Computed values

| Formula | Symmetry | System | Theory | Sommerfeld constant [mJ/(mol K²)] |
|---|---|---|---|---|
| Ni<sub>4</sub>Cu<sub>3</sub> | I4/mmm | - | PBEsol+DMFT | 45.353 |
| Hf3Mn2Ag | P4/mmm | (110) surface, 4.4 Å film | PBEsol+DMFT | 55.314 |
| Ti<sub>4</sub>Pt | R-3m | - | PBEsol+DMFT | 19.110 |
| MoCo<sub>3</sub> | Pmmn | (100) surface, d<sub>slab</sub> = 8.0 Å | PBEsol+DMFT | 35.336 |
| Ta<sub>3</sub>W<sub>2</sub>Mo<sub>2</sub> | Fmmm | - | PBEsol+DMFT | 9.786 |
| Nb<sub>2</sub>Si | I4/mcm | - | PBEsol+DMFT | 4.872 |
| Ta2Ru | I4/mmm | (001) surface, 9.7 Å film | PBEsol+DMFT | 8.826 |
| B2 CoGa | Pm-3m | - | PBEsol+DMFT | 3.738 |
| ordered Hf<sub>0.5</sub>Zr<sub>0.5</sub>VSeTe<sub>3</sub> | Pm | - | PBEsol+DMFT | 37.884 |
| Ni<sub>3</sub>Bi | Pm-3m | - | PBEsol+DMFT | 17.848 |
| CsRuO3 | R-3m | - | PBEsol+DMFT | 7.035 |
| PtTiTe<sub>3</sub>S | P3m1 | cell parameters taken from PtPdTe<sub>3</sub>S | PBEsol+DMFT | 16.380 |